Simulation summary

According to r2SCAN, monoclinic Cd4TeSeS2 (space group Cm) has a unit-cell volume of 457.2 Å³ and a number of atoms in the cell of 16.
According to PBEsol, monoclinic VCuI2F (space group C2/m) has a cell volume of 223.5 Å³ and a number of formula units Z of 2.
According to r2SCAN, rhombohedral Co5Pd3 (space group R3m) has a conventional cell volume (hexagonal axes, Z = 3) of 302.3 Å³ and a volume per atom of 12.60 Å³.
According to HSE12, monoclinic potassium ozonide (KO3) (space group P21) has a cell volume (8 atoms) of 126.0 Å³.
At the HSE06 level, rhombohedral Ru2Te3 (space group R-3) shows a cell volume (hexagonal axes, Z = 6) of 674.7 Å³ and a volume per atom of 22.49 Å³.
According to r2SCAN, rhombohedral InGa2SbN4 (space group R3m) has a cell volume (hexagonal axes, 24 atoms) of 332.9 Å³.
At the PBEsol level, tetragonal ZrHfO4 (space group P-4m2) shows a unit cell volume (6 atoms) of 65.80 Å³.
At the r²SCAN+D3(BJ) level, triclinic CuC2NH2I (space group P-1) shows a unit cell volume of 207.0 Å³ and a number of formula units Z of 2.
At the GFN1-xTB (tight binding) level, trigonal NbTiMoS6 (space group P3m1) (remark: doubtful: it relaxed to a cell whose proportions differ from the given one's by over 8%) shows a unit cell volume (9 atoms) of 150.1 Å³ and a volume per atom of 16.67 Å³.
According to r2SCAN, rock-salt cesium fluoride has a unit cell volume (8 atoms) of 217.5 Å³ and a volume per atom of 27.19 Å³.
According to PET-OMat-S (machine-learned potential), Mg2CoZn2Hg (space group C2/m) has a conventional cell volume (12 atoms) of 202.7 Å³.
At the r²SCAN+rVV10 level, orthorhombic TlHgCl3 (space group Pnma) shows a cell volume of 536.0 Å³, a number of atoms in the cell of 20 and a volume per atom of 26.80 Å³.